Computed values

- SnSSe (Cm), free-standing 2D crystal, 2 layers: PET-OMat-S+D3(BJ) (machine-learned potential) cleaving energy 0.35 J/m2
- Ra2CdWO6 (Fm-3m): HSE06 ΔEf -2.35 eV atom⁻¹